r2SCAN run on ZnIrCo₆Mg₃P₆ (R-3m), (0001) surface (remark: on (0001), C next to Ir, O to Ir and Mg) finished: r²SCAN barrier height Eb for dissociative chemisorption of gaseous CO₂ = 0.28 eV, r2SCAN CO₂* dissociation barrier = 1.15 eV, ETS(CO₂ dissociation, r²SCAN) = 0.28 eV, CO₂ dissociated-state energy with the fragments next to each other (r2SCAN meta-GGA) = -0.11 eV